Calculated properties

hexagonal Li3P in P63/mmc was studied in DFT-PBEsol, where its entropy at 298.15 K equals 80.28 J/(mol K).
Within PET-OMAD-S (machine-learned potential), NaMgAs in P4/nmm is found to have an entropy at 298.15 K of 104.16 J/(mol K).
D022 NbPd3 in I4/mmm, No. 139 was studied in DFT-PBEsol, where its entropy at 298.15 K equals 135.88 J/(mol K).
Ru2MoNi in P-6m2, No. 187 was studied in DFT-PBEsol, where its entropy at 298.15 K equals 131.12 J/(mol K).